DFT results

compound  symmetry  experiment  functional  E above hull [meV/atom]  cohesive energy per atom [eV per atom]  mass density [g/cm^3]  E_form (SOC) [eV per atom]
orthorhombic AlTaO4  Cmmm, #65  AlTaO4 (alumotantite, Pbcn): density = 7.47 g/cm³  DFT (r2SCAN)  57  6.97  7.29  -3.150